Computed values

Cs2HgSnTe4 (cesium mercury tin telluride) (I-42m, No. 121) | r²SCAN | total magnetic moment: 0.00 μB/formula unit
Pb4FeSb3O13 (R3m, No. 160) | r²SCAN+U | magnetic moment per formula unit: 0.00 μB
ZrNi3Si2 (zirconium nickel silicide) (P6/mmm, No. 191) | LDA (VWN) | total magnetic moment: 0.00 μB/formula unit
CsBCl4 (F-43m) | PBE | total moment μ_tot: 0.00 μB per formula unit
Pb3Fe2F12 (lead iron fluoride) (P-1, No. 2) | r²SCAN+U | magnetic moment: 0.00 μB per formula unit
Co16BeAl15 intermetallic (Cmmm, No. 65) | r²SCAN | magnetic moment: 0.00 μB per formula unit
MnGaIn intermetallic (Amm2, No. 38) | AM05 (remark: another spin order may be lower) | total moment μ_tot: 1.62 μB per formula unit
Mn3GeN (I4/mcm, No. 140) | r²SCAN | total spin moment per formula unit: 3.2 μB
Fe2F7 (R-3) | r²SCAN+U | total spin moment: 1.25 μB per formula unit
Na6CdO4 (sodium cadmium oxide) (P4_2/nmc, No. 137) | r²SCAN | net magnetic moment: 0.00 μB per formula unit
MgMo2O4 (magnesium molybdenum oxide) (Ima2, No. 46) | r²SCAN+U | net magnetic moment: 0.00 μB per formula unit
CoMn5O4 (cobalt manganese oxide) (P4mm, No. 99) | r²SCAN (remark: the magnetic order is undecided) | total spin moment per formula unit: 5.26 μB
KNa2TiF6 (potassium sodium titanium fluoride) (P1, No. 1) | r²SCAN+U | magnetic moment: 1.0 μB/formula unit
NaYO2 (sodium yttrium oxide) (R-3m, No. 166) | PBEsol | net moment: 0.00 μB/formula unit
MoFe4Ir intermetallic (F-43m, No. 216) | r²SCAN | total spin moment: 8.99 μB/formula unit
Cs2CaLa2Ti4O13 (Cmc2_1, No. 36) | r²SCAN | magnetic moment per formula unit: 0.00 μB
perovskite calcium ruthenium trioxide | r²SCAN | magnetic moment: 2.0 μB/formula unit
OsOF3 (Cmcm, No. 63) | r²SCAN+rVV10 | magnetic moment: 0.00 μB/formula unit
CuNiO2 (C2/m) | r²SCAN+U | magnetic moment: 0.00 μB/formula unit
chalcopyrite AgFeSe2 | revPBE+D3 (remark: in its own antiferromagnetic order) | net moment per formula unit: 0.00 μB
AlVSe2Te2 (Pm, No. 6) | vdW-DF-C09 (remark: another spin order may be lower) | total moment μ_tot: 1.02 μB per formula unit
Li2CuMn3O8 (lithium copper manganese oxide) (R-3m, No. 166) | LDA (remark: another spin order may be lower) | total spin moment per formula unit: 7.66 μB
CaSc2Si2 (calcium scandium silicide) (Pnma, No. 62) | r²SCAN (remark: the magnetic order is undecided) | magnetic moment: 0.29 μB/formula unit
Y2Sc2Zr3Ta4C8 (C2/m, No. 12) | r²SCAN | net magnetic moment: 0.00 μB/formula unit